First-principles data

[r2SCAN+rVV10] DyCsS2 (space group P63/mmc, hexagonal): density = 5.25 g/cm³, energy above competing phases = -153 meV/atom
[r2SCAN+U] CrCs2F6 (space group Fm-3m, cubic): gap slope with pressure = -25.3 meV/GPa, theoretical gap slope with log volume = 0.47 eV, theoretical least direct gap slope with log volume = 0.27 eV, log moment slope with log volume = 0.01, hydrostatic bulk modulus = 18.4 GPa
[r2SCAN meta-GGA] SnCr4AgSe8 (space group F-43m, cubic): states at Fermi level with spin-orbit coupling = 0.26 per eV per atom
[r2SCAN+U] TaNbV2O6 (space group R3): isochoric specific heat at 298 K = 0.410 J/(g K)
[HSE06 hybrid DFT] zinc-blende InP (space group F-43m), Be on In's site next to P on In's site (remark: shallow levels aren't counted): highest stable charge = 1 e, lowest stable charge = -1 e
[r2SCAN meta-GGA] Ga3La3Ge2 (space group Cmcm, orthorhombic): volume = 24.9 Å³/atom
[HSE06 hybrid DFT] AgGdS2 (space group P41212, tetragonal): theoretical band gap = 2.72 eV
[HSE06 hybrid DFT] Zn3HgTe4 (space group Pmn21, orthorhombic), lithium atom occupying a zinc lattice site (Li_{Zn}), 4b site (0.25, 0.34, 0.49): transition level above valence band (0/-1) = 0.05 eV, transition level below conduction band (0/-1) = 1.59 eV